First-principles data

Formula; Symmetry; Method; Result
ordered Pb2Ge1.5Si1.5; Imm2, no. 44; MACE-MPA-0 (machine-learned potential); unit cell volume (20 atoms) 581.2 Å³
SnSi5C6; P3m1, no. 156; MACE-MPA-0+D3(BJ) (machine-learned potential); "unit cell volume (Z = 1) 134.6 Å³; volume per atom 11.21 Å³"
V2Sn; I4/mmm, no. 139; rSCAN; "unit cell volume (6 atoms) 94.00 Å³; volume per atom 15.67 Å³"
CaV3O8; C2/m, no. 12; r2SCANh; "unit cell volume 316.8 Å³; number of atoms in the cell 24; volume per atom 13.20 Å³"
VSn3S4Te4; C2, no. 5; PBEsol; "unit cell volume 640.8 Å³; number of formula units Z 2; volume per atom 26.70 Å³"
ordered TaGe0.75Sn0.25; R3m, no. 160; PBEsol; unit cell volume (hexagonal axes, 24 atoms) 455.0 Å³
Ir11Ni; P-6m2, no. 187; PBEsol; unit cell volume (Z = 1) 166.2 Å³
Sr4ZnTiOs2O12; P-1, no. 2; r2SCAN; unit cell volume (Z = 1) 245.0 Å³